Experiment gives HfO2 (Fm-3m) a density of 10.3 g/cm³ (fluorite, high-temperature phase). Experiment gives HfO2 (monoclinic, P21/c) a cohesive energy of 7.81 eV per atom (atomization enthalpy at 298 K, thermochemical cycle). Experiment gives HfO2 (phase not stated) a formation enthalpy of -271.5 kcal/mol, or -3.924 eV/atom (298 K). DFT (r2SCAN) predicts that cubic hafnium dioxide [Fm-3m] has an energy above hull of 81 meV/atom, a cohesive energy of 7.74 eV/atom, a density of 10.8 g/cm³ and a formation energy with spin-orbit coupling of -3.714 eV/atom. r²SCAN+rVV10 predicts that monoclinic Cs2SrZn2Se4 [C2/m] has an energy above hull of 15 meV/atom, a cohesive energy of 3.38 eV/atom and a density of 4.83 g/cm³. r²SCAN+U+rVV10 predicts that RbMnFeCl5 [C2/c] has an energy above hull of 48 meV/atom and a density of 2.90 g/cm³. r²SCAN+rVV10 gives monoclinic Na3Mn2PaTe6 [C2/m] an energy above hull of 8 meV/atom, a cohesive energy of 3.61 eV/atom, a density of 5.63 g/cm³ and a formation energy with spin-orbit coupling of -0.931 eV/atom. r²SCAN+U gives monoclinic Na3LiZnFeO6 [C2] an energy above hull of 51 meV/atom and a density of 4.00 g/cm³. r²SCAN+rVV10 gives monoclinic C10H16N6O6 [P21/c] an energy above hull of 380 meV/atom, a cohesive energy of 4.44 eV/atom and a density of 1.60 g/cm³. DFT (r2SCAN) predicts that monoclinic NaLi2PdF8 [P2/m] has an energy above hull of 43 meV/atom, a cohesive energy of 3.48 eV/atom and a density of 3.51 g/cm³. r²SCAN+rVV10 predicts that tetragonal magnesium gallium selenide (MgGa2Se4) [I-42m] has an energy above hull of 17 meV/atom, a cohesive energy of 3.58 eV/atom and a density of 4.58 g/cm³.